tetragonal SnTe3 in P4/nmm, No. 129
functional: LDA
volume of the conventional unit cell (Z = 2): 246.9 Å³

Cs2InAs in Amm2
functional: PET-MAD-S 1.6 (machine-learned potential)
volume of the conventional unit cell (Z = 2): 342.6 Å³
volume per atom: 42.83 Å³

B3 AgBr
functional: PET-OMAD-S (machine-learned potential)
volume of the conventional unit cell (8 atoms): 231.6 Å³

rhombohedral AgBiS2 in R-3m, No. 166
functional: PET-MAD-S 1.6 (machine-learned potential)
volume of the conventional unit cell (hexagonal axes): 267.4 Å³
number of atoms in the cell: 12

D022 VAl3
functional: r2SCAN
volume of the conventional unit cell (8 atoms): 115.5 Å³

orthorhombic Hf2Ge in Pnma, No. 62
functional: r2SCAN
volume of the conventional unit cell (12 atoms): 234.7 Å³

Mn2Pd4BiSb in R-3m
functional: PBE
volume of the conventional unit cell (hexagonal axes): 421.9 Å³
number of atoms in the cell: 24
volume per atom: 17.58 Å³

Rb2MgClBr3 in Immm
functional: r2SCAN
volume of the conventional unit cell (Z = 2): 455.8 Å³

tetragonal La2Pt2Pd2P3 in I-4m2, No. 119
functional: HSE12s
volume of the conventional unit cell (18 atoms): 336.0 Å³

cubic Zn2Al in Fm-3m, No. 225
functional: MS2
volume of the conventional unit cell: 208.7 Å³
number of formula units Z: 4
volume per atom: 17.40 Å³

monoclinic HgScAlSe2Te2 in C2, No. 5
functional: PBEsol
volume of the conventional unit cell (Z = 2): 419.2 Å³

hexagonal CaPt3Al2 in P6/mmm, No. 191
functional: r2SCAN
volume of the conventional unit cell (6 atoms): 105.7 Å³
volume per atom: 17.62 Å³

tetragonal V5Ir4Pd in P4/mmm, No. 123
functional: r2SCAN
volume of the conventional unit cell (Z = 1): 137.7 Å³

orthorhombic Ti4Hf2Ir4Co2Al3Ga in Fmm2, No. 42
functional: r2SCAN
volume of the conventional unit cell: 948.1 Å³
number of atoms in the cell: 64
volume per atom: 14.81 Å³

tetragonal Pb3ZrNb2O9 in P4/mmm, No. 123
functional: r2SCAN
volume of the conventional unit cell (15 atoms): 205.7 Å³

monoclinic Ca3Mo2O7 in Cc, No. 9
functional: r²SCAN+U
volume of the conventional unit cell: 610.1 Å³
number of atoms in the cell: 48

trigonal Sc2Ir3Zn in P-3m1, No. 164
functional: r²SCAN+SOC
volume of the conventional unit cell: 92.87 Å³
number of formula units Z: 1

hexagonal NbC2 in P6_3/mmc, No. 194
functional: HISS
volume of the conventional unit cell (12 atoms): 106.6 Å³

Hf2S3Se in P3m1
functional: PBE+D3(BJ)
volume of the conventional unit cell: 133.1 Å³
number of formula units Z: 1

tetragonal BaZrN2 in I-42d, No. 122
functional: r2SCAN
volume of the conventional unit cell: 311.0 Å³
number of formula units Z: 4

rhombohedral FeCo4Si2 in R-3m, No. 166
functional: PBEsol
volume of the conventional unit cell (hexagonal axes): 234.4 Å³
number of formula units Z: 3

orthorhombic Y2IrNi in Amm2, No. 38
functional: r²SCAN+rVV10
volume of the conventional unit cell (8 atoms): 164.7 Å³
volume per atom: 20.59 Å³

tetragonal MnFe in P4/mmm, No. 123
functional: PBEsol
remark: doubtful
volume of the conventional unit cell: 20.16 Å³
number of atoms in the cell: 2

orthorhombic Zr2PtN in Cmcm, No. 63
functional: r2SCAN
volume of the conventional unit cell: 247.4 Å³
number of atoms in the cell: 16

monoclinic IrPt2NiSi4 in Pm, No. 6
functional: PBE
volume of the conventional unit cell: 115.2 Å³
number of atoms in the cell: 8
volume per atom: 14.40 Å³

tetragonal NaAgInGaTe4 in I-4, No. 82
functional: HSE06
volume of the conventional unit cell: 547.1 Å³
number of atoms in the cell: 16

TiSi5C6 in P3m1
functional: PET-OMat-S (machine-learned potential)
volume of the conventional unit cell: 131.5 Å³
number of atoms in the cell: 12
volume per atom: 10.96 Å³

CuGe2As3 in Cc
functional: PET-MAD-S 1.6 (machine-learned potential)
volume of the conventional unit cell: 530.4 Å³
number of formula units Z: 4

KPbBr3 in R-3c
functional: HSE06
volume of the conventional unit cell (hexagonal axes, 30 atoms): 1165 Å³
volume per atom: 38.82 Å³

CsInCdCl6 in P312
functional: HSE06
volume of the conventional unit cell (9 atoms): 309.5 Å³
volume per atom: 34.39 Å³

tetragonal perovskite KNbO3
functional: MACE-MPA-0 (machine-learned potential)
volume of the conventional unit cell (Z = 1): 68.70 Å³

rhombohedral SnSe2 in R-3m, No. 166
functional: r²SCAN+D3(BJ)
remark: doubtful
volume of the conventional unit cell (hexagonal axes, Z = 3): 240.5 Å³